AsCaCrO5 (C2/c), T = 600 K; r2SCAN+U; lattice thermal conductivity (a): 2.5 W/(m K); lattice thermal conductivity (b): 2.4 W/(m K); lattice thermal conductivity (c): 2.7 W/(m K)
Fe2Li6O7 (P-1); r2SCAN+U; mean Bader basin volume (Li): 3.0 Å³; mean Bader basin volume (Fe): 7.0 Å³; mean Bader basin volume (O): 14.7 Å³
BaCu2GeSe4 (I222); r2SCAN+rVV10; volume: 25.3 Å³/atom
ferroelectric LN, biaxial ε∥ = +1%, (11-20) plane; PBEsol; lowest optical phonon at the zone centre (negative if imaginary): 144.9 cm⁻¹
Sb2SrZn2 (P-3m1), antimony-on-zinc antisite, at the chemical potential limit most favorable to the defect; r2SCAN+rVV10 with HSE06 band edges (remark: further charges may be stable); formation energy with Fermi level in mid gap: 1.66 eV
Al2InN3 (P-3m1), at 12 GPa; PET-MAD-S 1.6 (machine-learned potential); volume: 9.2 Å³/atom
galena (lead sulphide) (Fm-3m), oxygen substituting for sulfur, at the chemical potential limit most favorable to the defect; r2SCAN+rVV10 with HSE06 band edges; formation energy with Fermi level at valence band top (charge 0): 0.73 eV
Ag2SiSe3 (Cm); HSEsol; calculated band gap: 0.50 eV